With r2SCAN, we obtain for monoclinic La8Ga2Al intermetallic (C2/m) a d_NN(La–Ga) of 3.12 angstrom, a shortest La–La bond length of 3.21 angstrom and a d_NN(La–Al) of 3.30 angstrom. Calculations on ZnO (Pbca) with r2SCAN yield a B/G of 3.91, a longitudinal sound velocity of 5.78 km s⁻¹, a shear wave velocity of 2.53 km s⁻¹, an average sound velocity of 2.85 km s⁻¹, a Debye temperature of 367 K and a minimum lattice thermal conductivity of 1.1 W m-1 K-1. Experimentally, ZnO (P63mc) has a Debye temperature of 416 K. Experimentally, ZnO (hexagonal, point group 6mm, P63mc) has a longitudinal speed of sound of 6400 m/s (single crystal, extensional mode). Experimentally, ZnO (wurtzite, P63mc) has a transverse speed of sound of 2.857 km/s (single crystal, 298 K, Hill average from single-crystal constants, ultrasonic pulse).